Computed values

Formula & Space group & Functional & Result \\
\hline
LaBi2O4Cl & P2_1/c & DFT-r2SCAN & volume 18.5 Å³/atom \\
ScIrPtGa & Pmmm & DFT-r2SCAN & unscreened plasma energy of free electrons 5.67 eV; least unscreened plasma energy over polarisations 4.25 eV; lowest plasmon 14.55 eV; sunlight absorbed by an opaque piece 43 %; daylight through a 10 nm film 27 %; width of hyperbolic range 0.00 eV \\
Cu4Au2Al & Cmmm & DFT-r2SCAN & absorption of a small sphere in water (400 to 700 nm) 21 μm²/μm³; absorption of a small sphere in water (700 to 1350 nm) 2.5 μm²/μm³ \\
Mg3HgBe4F16 & P-4 & r²SCAN+U, scaled to measurement & energy of Mn²⁺'s emission from r2SCAN+U 2.49 eV \\